| Compound | Symmetry | System | Functional | Average surface formation energy [J m-2] | Mean tensile surface stress τ (in-plane average) [N/m] |
|---|---|---|---|---|---|
| Sc5CP2 | #55 | (110) slab, P termination above 2 Sc and, on the other side, Sc termination above ScP | DFT (r2SCAN) | 1.25 | 1.5 |
| half-Heusler NiTbSb | - | (111) slab, Sb termination above Ni and, on the other side, Tb termination above Ni | DFT (r2SCAN) | 1.67 | 1.3 |
| 6H-perovskite Ir2FeBa3O9 | - | (0001) slab, Fe termination above 3 O and, on the other side, 3 O termination above Ba | DFT (r2SCAN) | 1.10 | -0.8 |
| Sc6Ir7Al16 | Fm-3m | (110) surface, ending in half a plane of Al over 2 Sc and, on the other side, ending in half a plane of Al over Sc2Ir3Al8 | DFT (r2SCAN) | 1.82 | 2.1 |
| Co4HfSc3 | #47 | (001) slab, Sc termination above Co and, on the other side, ScCo termination above Sc | DFT (r2SCAN) | 1.88 | 0.8 |
| Zn3Ta4 | #191 | (0001) slab, 3 Zn termination above Ta and, on the other side, Ta termination above 2 Ta | DFT (r2SCAN) | 2.48 | 2.5 |
| MnMoV6 | #123 | (001) slab, VMn termination above 2 V and, on the other side, 2 V termination above VMo | DFT (r2SCAN) | 2.47 | 0.0 |
| Hg4Ag5P8Cl5 | #12 | (111) slab, 2 Ag termination above Cl and, on the other side, Hg2Cl termination above 2 Ag | DFT (r2SCAN) | 0.54 | 0.3 |
| AlTa4C3 MAX phase | - | (10-11) slab, C (out of TaC) termination above C, C, Ta, Ta (out of TaC) and Ta and, on the other side, C (out of TaC) termination above C, Ta, Ta (out of TaC) and Ta | DFT (r2SCAN) | 3.04 | 1.7 |
| Sn4Ag4Pr3 | #71 | (001) slab, Pr termination above 2 Ag and, on the other side, PrSn2 termination above Pr | DFT (r2SCAN) | 1.15 | 0.9 |
| Au3Nd10As8O10 | #87 | (101) slab, Nd termination above O, As, O, Nd and Au and, on the other side, Nd termination above As | DFT (r2SCAN) | 0.92 | 0.8 |
| Ti3La6O5Se9 | #12 | (001) slab, Se termination above Se, LaTiSe (out of La2TiSe) and Se and, on the other side, La (out of La2TiSe) termination above Se, O, O, Se, Se, La, La2Ti, La, Se, Se, O, O, Se, Se, Se, La2TiSe and Se | DFT (r2SCAN) | 0.71 | 0.5 |